At the r2SCAN+rVV10 level, SrMg2Sb2 (10-11) [P-3m1] grown on ZrSe3 (001) [P21/m] shows a W_sep of 0.531 J/m2 and a shortest interfacial contact distance of 2.69 Å.
At the r2SCAN+rVV10 level, As2Te3 (100) [C2/m] grown on GeF2 (100) [P212121] shows a W_sep of 0.16 J/m2, a shortest interfacial contact distance of 3.34 Å and an interface dipole (ID) of -0.07 eV.
According to r2SCAN+rVV10, P63/mmc Zr(0001) on P6/mmm LaCu2(0001) has a W_sep of 3.46 J/m2, a shortest interfacial contact distance of 2.56 Å and a work function difference (Zr minus LaCu2) of 0.0527 eV.
At the r2SCAN+rVV10 level, GaP (110) [F-43m] grown on Ca2SnO4 (101) [Pbam] shows a W_sep of 1.01 J/m2, a shortest interfacial contact distance of 1.89 Å and an interface dipole (ID) of 1.62 eV.